formula, space group, theory, result
Pt4Ge2Bi3, C2/m, r²SCAN, distance to the convex hull 111 meV per atom; atomization energy per atom 4.40 eV per atom; electronic DOS g(EF) 0.34 per eV per atom; Sommerfeld parameter γ from the bare DOS at EF 7.20 mJ/(mol K²); mass density 13.45 g/cm^3; formation energy per atom including spin-orbit coupling -0.178 eV per atom
La2Pd2Au3, "C2/m, #12", r²SCAN, distance to the convex hull 18 meV per atom; atomization energy per atom 4.59 eV per atom; electronic DOS g(EF) 0.39 per eV per atom; Sommerfeld parameter γ from the bare DOS at EF 6.44 mJ/(mol K²); mass density 11.82 g/cm^3; formation energy per atom including spin-orbit coupling -0.836 eV per atom
BaNiSi, "Pnma, #62", r²SCAN, distance to the convex hull 13 meV per atom; atomization energy per atom 4.31 eV per atom; electronic DOS g(EF) 0.64 per eV per atom; Sommerfeld parameter γ from the bare DOS at EF 4.56 mJ/(mol K²); mass density 5.03 g/cm^3
HfZrAgAu, "P4mm, #99", r²SCAN, distance to the convex hull 0.0 meV per atom; atomization energy per atom 4.95 eV per atom; electronic DOS g(EF) 0.51 per eV per atom; Sommerfeld parameter γ from the bare DOS at EF 4.84 mJ/(mol K²); mass density 12.16 g/cm^3; formation energy per atom including spin-orbit coupling -0.377 eV per atom
La2RhCuAu, P21/m, r²SCAN, distance to the convex hull 75 meV per atom; atomization energy per atom 4.75 eV per atom; electronic DOS g(EF) 0.68 per eV per atom; Sommerfeld parameter γ from the bare DOS at EF 8.05 mJ/(mol K²); mass density 9.18 g/cm^3; formation energy per atom including spin-orbit coupling -0.629 eV per atom
Sr3Pt2Zn9, "Immm, #71", r²SCAN, distance to the convex hull 70 meV per atom; atomization energy per atom 2.54 eV per atom; electronic DOS g(EF) 0.39 per eV per atom; Sommerfeld parameter γ from the bare DOS at EF 13.0 mJ/(mol K²); mass density 7.51 g/cm^3; formation energy per atom including spin-orbit coupling -0.394 eV per atom
YNb2Ru3, "P4/mmm, #123", r²SCAN, distance to the convex hull 5 meV per atom; atomization energy per atom 6.33 eV per atom; electronic DOS g(EF) 0.37 per eV per atom; Sommerfeld parameter γ from the bare DOS at EF 5.16 mJ/(mol K²); mass density 9.26 g/cm^3
Ca3Zn2Ga9, "Immm, #71", r²SCAN, distance to the convex hull 50 meV per atom; atomization energy per atom 2.88 eV per atom; electronic DOS g(EF) 0.31 per eV per atom; Sommerfeld parameter γ from the bare DOS at EF 10.2 mJ/(mol K²); mass density 5.47 g/cm^3